Simulation summary

When amorphous silicon aluminum oxynitride (Al/(Si+Al) = 0.3, N/(N+O) = 0.35) is calculated with r2SCAN+rVV10 (remark: a learned potential made the glass; this method failed its lab check; its conductivities tend to be low), the AF thermal conductivity at 300 K is 1.14 W/(m K) and the thermal diffusivity coefficient at 300 K is 0.554 mm²/s.
When free holes in NbO4Y [P2/c, #13] is calculated with r2SCAN with spin–orbit coupling, the thermopower S with 1e+18 carriers/cm³ at 900 K is 808 uV/K, the thermopower S with 1e+19 carriers/cm³ at 900 K is 610 uV/K, the thermopower S with 1e+20 carriers/cm³ at 900 K is 414 uV/K and the thermopower S with 1e+21 carriers/cm³ at 900 K is 234 uV/K.
When LiMnI3 [C2/m] is calculated with r2SCAN+U+rVV10, the maximum spin moment within an atomic sphere is 4.50 μ_B.
We ran DFT (r2SCAN) on AlGaS3 [Cc, #9] (T = 300 K) and found that its lattice contribution to the thermal conductivity parallel to a is 8.4 W/(m K), its κph ∥ b is 6.6 W/(m K) and its κ_lat (c axis) is 11 W/(m K).
When a Ge-on-Al antisite in Al2GeN4Zn [I-42m, #121] is calculated with hybrid DFT (HSE06), the transition level ε(+1/0) measured from the VBM is 4.18 eV and the transition level ε(+1/0) measured down from the CBM is 0.05 eV.
When CuMgPd2 [P4/mmm, #123] (using the MgPtPd2 cell parameters) is calculated with DFT-PBEsol, the lowest zone-center optical phonon frequency (negative if imaginary) is 117.6 cm-1.
We ran PET-OMAD-S+D3(BJ) (machine-learned potential) on S5SeZr3 [R3, #146] ((0001) plane strained biaxially by -1%) and found that its lowest zone-center optical phonon frequency (negative if imaginary) is 78.75 cm-1.
When ThCr2Si2-type Co2P2Sr (001) is calculated with DFT (r2SCAN) (remark: on (001), N next to Sr, H to P and Sr), the dissociation barrier of adsorbed NH3 (r2SCAN) is 0.83 eV, the NH3 dissociation barrier starting from the gas-phase molecule at the r2SCAN level is 0.16 eV and the r2SCAN saddle-point energy for NH3 dissociation is 0.158 eV.